Calculated properties

Compound & Space group & Theory & Remark & ΔE_mix vs. Fm-3m NaI and Fm-3m NaH [meV per atom] \\
\hline
Na4HI3 & Pm-3m & PET-OMAD-S (machine-learned potential) & doubtful: the cell and its end members may not have kept one structure & 100.4 \\
Na2HI & P4/mmm & DFT-PBE & doubtful: the cell and its end members may not have kept one structure & 194.8 \\